Calculated properties

Q: What does PBE give for intermetallic LaMnCu$_{5}$ (Pnma, No. 62)?
A: The conventional cell volume is 443.2 Å³ and the number of atoms in the cell is 28.

Task: estimate the PBE result for RuNbO4 (Cmmm).
Answer: unit-cell volume 137.6 Å³ and number of atoms in the cell 12

Task: estimate the MACE-MPA-0 (machine-learned potential) result for Y$_{3}$Sc$_{2}$AlN$_{6}$ (yttrium scandium aluminum nitride) (Pmm2, No. 25).
Answer: cell volume 153.1 Å³ and number of atoms in the cell 12

Task: estimate the r²SCAN result for intermetallic FePd$_{2}$Mn$_{3}$Ni$_{9}$ (Imm2, No. 44).
Answer: conventional cell volume (30 atoms) 357.5 Å³

Q: What does optB88-vdW give for 4H hexagonal Ag?
A: The cell volume V is 69.95 Å³ and the number of atoms in the cell is 4.

Task: estimate the r²SCAN result for ThScCBi (P4/nmm).
Answer: cell volume V (8 atoms) 193.9 Å³

Q: What does r²SCAN+rVV10 give for AgMgSiTe3 (C2/m)?
A: The unit-cell volume (24 atoms) is 701.8 Å³.

Q: What does PBE give for švenekite (As$_{2}$CaH$_{4}$O$_{8}$)?
A: The cell volume V (30 atoms) is 347.6 Å³.

Q: What does r²SCAN+SOC give for YZr$_{2}$N$_{3}$ (yttrium zirconium nitride) (P$\bar{3}$m1, No. 164)?
A: The volume of the conventional unit cell (6 atoms) is 76.62 Å³.

Q: What does rev-vdW-DF2 give for Br$_{3}$Cs$_{4}$I (Pm$\bar{3}$m, No. 221)?
A: The unit cell volume is 399.5 Å³ and the number of formula units Z is 1.

Task: estimate the r²SCAN result for C$_{5}$Ge$_{4}$W (R3m, No. 160).
Answer: volume of the conventional unit cell (hexagonal axes, 30 atoms) 364.9 Å³

Q: What does HISS give for Rb$_{2}$NaNbSe$_{4}$ (rubidium sodium niobium selenide) (I$\bar{4}$2m, No. 121)?
A: The volume of the unit cell is 519.6 Å³, the number of formula units Z is 2 and the volume per atom is 32.47 Å³.

Task: estimate the r²SCAN result for C$_{4}$CaO$_{4}$ (I4$_{1}$/amd, No. 141).
Answer: cell volume V (36 atoms) 488.7 Å³

Q: What does TM give for intermetallic Nb$_{3}$Mo$_{3}$PtAl (Pmm2, No. 25)?
A: The cell volume V (8 atoms) is 129.0 Å³.

Q: What does r²SCAN+SOC give for C$_{2}$Ge$_{2}$Mo$_{3}$Ti (P3m1, No. 156)?
A: The volume of the unit cell (8 atoms) is 106.0 Å³ and the volume per atom is 13.26 Å³.

Q: What does rVV10 give for NbWSe2Te2 (P-6m2)?
A: The cell volume (Z = 1) is 147.4 Å³ and the volume per atom is 24.57 Å³.

Q: What does r²SCAN give for In$_{3}$AlGa$_{2}$Sb$_{6}$ (indium aluminum gallium antimonide) (P31m, No. 157)?
A: The cell volume V (12 atoms) is 384.7 Å³ and the volume per atom is 32.06 Å³.

Task: estimate the LDA result for Mg$_{2}$LaSi$_{2}$ (magnesium lanthanum silicide) (P4/mmm, No. 123).
Answer: unit-cell volume (5 atoms) 102.9 Å³ and volume per atom 20.57 Å³

Task: estimate the LDA result for HfO$_{2}$ (hafnium oxide) (P4$_{2}$/nmc, No. 137).
Answer: volume of the conventional unit cell (6 atoms) 63.41 Å³

Task: estimate the r²SCAN result for PbSe (lead selenide) (P6$_{3}$/mmc, No. 194).
Answer: cell volume V (Z = 2) 144.1 Å³ and volume per atom 36.03 Å³

Task: estimate the PBEsol result for Sc2Ir3Al (Cmmm).
Answer: unit cell volume 182.6 Å³ and number of formula units Z 2

Q: What does r²SCAN give for MoN (molybdenum nitride) (P3m1, No. 156)?
A: The volume of the conventional unit cell is 240.0 Å³ and the number of atoms in the cell is 24.

Task: estimate the r²SCAN result for AsNiSe (Pca2$_{1}$, No. 29).
Answer: unit cell volume 199.3 Å³ and number of atoms in the cell 12

Task: estimate the BLYP result for Pb$_{2}$Sn$_{2}$CdTe$_{5}$ (lead tin cadmium telluride) (P3m1, No. 156).
Answer: conventional cell volume 384.3 Å³ and number of atoms in the cell 10

Q: What does r²SCAN+U give for fluorite-type MgF2 (Fm-3m)?
A: The cell volume V is 119.3 Å³ and the number of atoms in the cell is 12.

Q: What does r²SCAN give for Cd5Hg2Te7 (R3m)?
A: The unit-cell volume (hexagonal axes, 42 atoms) is 1485 Å³.

Task: estimate the PET-OMAD-S+D3(BJ) (machine-learned potential) result for GeO$_{8}$Si$_{3}$ (Immm, No. 71).
Answer: volume of the unit cell 195.3 Å³, number of formula units Z 2 and volume per atom 8.137 Å³

Task: estimate the PBEsol result for Mg3Au2Ag2 (R-3m).
Answer: unit cell volume (hexagonal axes) 364.9 Å³ and number of formula units Z 3

Task: estimate the PET-OMAD-S (machine-learned potential) result for BrIn$_{2}$P (Pmn2$_{1}$, No. 31).
Answer: unit cell volume (8 atoms) 211.2 Å³ and volume per atom 26.40 Å³

Q: What does r²SCAN give for Cu2ZnSiSe2S2 (P1)?
A: The unit cell volume (8 atoms) is 155.7 Å³.

Q: What does r²SCAN give for Fe$_{3}$PdC (iron palladium carbide) (Pm$\bar{3}$m, No. 221)?
A: The unit cell volume (Z = 1) is 57.84 Å³.

Task: estimate the r²SCAN result for KAg$_{2}$As (potassium silver arsenide) (I4$_{1}$/amd, No. 141).
Answer: cell volume V 510.1 Å³, number of formula units Z 4 and volume per atom 31.88 Å³